First-principles data

Crystal  Space group  Case  Method  Remark  Result
MnNi₂Cd  Fm3̄m  -  r²SCAN  -  calculated density 8.74 g cm⁻³; energy relative to competing phases 111 meV per atom; atomization energy per atom 3.47 eV per atom; DOS at the Fermi level 0.26 per eV per atom
ordered KSn₀.₅Ge₀.₅H₃  Pm  -  r2SCAN+rVV10  -  mean refractive index change per unit pressure 82.93 10⁻³ per GPa; stress-optical constant C_max 54.57 per TPa; maximum acousto-optic figure of merit M2 for longitudinal waves 209.22 10⁻¹⁵ s³/kg; largest Brillouin scattering figure of merit n⁷p²/ρv 2605 10⁻⁹ m² s/kg
Heusler Ni₂VGa  -  -  r²SCAN  -  G 47 GPa; Young's modulus E 132 GPa
Gd(OH)2Cl  P4mm  -  r2SCAN+rVV10  -  calculated density 4.33 g cm⁻³; energy relative to competing phases 239 meV per atom; atomization energy per atom 4.75 eV per atom
cuprite Cu₂O  -  under 4 GPa  PBEsol  -  lowest ω_opt(Γ) (< 0 if imaginary) 60.67 cm-1
La₂Lu₅Ru₂Rh₂  I4/mmm  -  r²SCAN  -  calculated density 10.40 g cm⁻³; atomization energy per atom 5.38 eV per atom; DOS at the Fermi level 0.656 per eV per atom
Li₈GeO₆  P31m  -  HSE06  -  calculated electronic band gap 5.4 eV
ordered CaMnSb₀.₅As₁.₅  Imm2  -  r2SCAN+rVV10  -  total magnetic moment per atom 0.0 μB per atom
TiTaGe2  P4/mmm  -  r²SCAN  -  ΔHf -0.2 eV per atom
RbMnCrSe₂  I4̄m2  -  r²SCAN  -  calculated density 4.66 g cm⁻³; atomization energy per atom 3.50 eV per atom
PbBiO₂I  Cmcm  -  HSE06  -  calculated direct gap Eg^dir 3.36 eV
hcp Zn  -  -  WC  doubtful  average DOS within approximately ±0.2 eV of the Fermi level 0.181 states/eV per atom
NaHgBi  P6₃mc  -  PET-OMAD, quasi-harmonic to first order, on a structure that the potential relaxed and DFT didn't  -  direction-averaged linear CTE at 300 K (MLIP) 38.4 ppm/°C; thermodynamic Grüneisen parameter at 300 K computed with a machine-learned interatomic potential 2.51; thermal pressure coefficient αK_T at 300 K (MLIP) 3.68 MPa/K; αa(300 K) from a machine-learned interatomic potential 14.9 ppm/°C; coefficient of thermal expansion in the b direction at 300 K calculated with a machine learning interatomic potential 14.9 ppm/°C; thermal expansion coefficient along the c axis at 300 K from a machine-learned potential 85.2 ppm/°C
HfWO₄  P1̄  (100) facet, 10.0 Å thick film  LDA  doubtful: the gap is so narrow that the bands may be crossed or inverted  calculated lowest direct bandgap 0.167 eV
CsCl-type TiOs  -  -  rev-vdW-DF2  -  compression modulus 256 GPa
ordered In₀.₅Al₀.₅Sb  P4̄m2  -  r2SCAN+rVV10  -  total magnetic moment per atom 0.0 μB per atom
LaMg₂Ni  Cmcm  -  isotropic Eliashberg theory in PBEsol  -  superconducting transition temperature from isotropic Eliashberg theory 0.2 K
Ge2AsP3  Pnma  -  r²SCAN  -  ΔHf 0.0 eV per atom
ordered Cd₀.₇₅Zn₀.₂₅S  P4̄3m  -  HSE06@PBE  -  calculated lowest direct bandgap 2.319 eV
CuMnO₃  Cm  -  r²SCAN  -  ΔHf -1.4 eV per atom
BaBr₂·2H₂O  I4mm  -  r²SCAN  -  energy relative to competing phases 34 meV per atom
ZnMn₄O₅  I4̄  -  PBE+U  -  ΔHf -1.9 eV per atom
Na6NiCl8  Fm-3m  -  r2SCAN+U  -  calculated electronic band gap 3.6 eV
LiBaAs  P-6m2  at 1.5 GPa  PET-OMAD-S (machine-learned potential)  -  κl,avg (300 K) 3.240 W/mK; κL (⊥ c, 300 K) 3.172 W/mK; phonon thermal conductivity along the c-axis at 300 K 3.377 W/mK; isotopically pure lattice thermal conductivity κ_pure at 300 K, averaged over x, y and z 3.264 W/mK